According to r2SCAN+U, tetragonal HgCuBa₂O₄ (P4/mmm) has an average Bader volume per Ba atom of 24.1 Å3, an average Bader volume per Cu atom of 10.1 Å3, an average Bader volume per Hg atom of 32.1 Å3 and an average Bader volume per O atom of 13.9 Å3.

At the r²SCAN level, LaIrSn2 (Cmcm) shows an average Bader volume per La atom of 23.9 Å3, an average Bader volume per Ir atom of 26.1 Å3 and an average Bader volume per Sn atom of 25.2 Å3.